Calculated properties

Within MS0, LaAuO (P4/nmm) is found to have a volume of 20.4 Å³ per atom. Within r²SCAN, Ba3Ag2Sn2 (C2/m) is found to have an elastic constant (C44) of 20.3 GPa, an elastic constant (C55) of 17.1 GPa, an elastic constant (C66) of 9.6 GPa, an elastic constant (C15) of 4.5 GPa, an elastic constant (C25) of 3.9 GPa and an elastic constant (C35) of 4.2 GPa. A neutral missing Zn atom (v_Zn) in Nb2Zn3Ga (R-3m) (24-atom cell) was studied in rMS-RPBEl, where its density of states within about 0.4 eV of the Fermi level equals 0.522 states/eV per atom. Within Boltzmann equation in the hybrid HSE06, with Ga's mass set to 280, Tb3GaTe2 (Immm) (temperature: 300, mass of: Ga, mass: 280.0) (remark: without scattering by electrons; metallic, and in good metals electrons carry most of the heat; the lattice part leaves out scattering by electrons, so may be too high) is found to have a mean lattice thermal conductivity at 300 K by the Boltzmann equation in HSE06, with one element's mass changed of 8.61 W/(m K), a lattice thermal conductivity in its best direction at 300 K by the Boltzmann equation in HSE06, with one element's mass changed of 13.18 W/(m K), a lattice thermal conductivity in its worst direction at 300 K by the Boltzmann equation in HSE06, with one element's mass changed of 5.83 W/(m K), a ratio of the best direction's lattice thermal conductivity to the worst's at 300 K by the Boltzmann equation in HSE06, with one element's mass changed of 2.26, a mean lattice thermal conductivity with one isotope of each element at 300 K by the Boltzmann equation in HSE06, with one element's mass changed of 8.81 W/(m K) and a lattice thermal conductivity along a at 300 K by the Boltzmann equation in HSE06, with one element's mass changed of 6.82 W/(m K).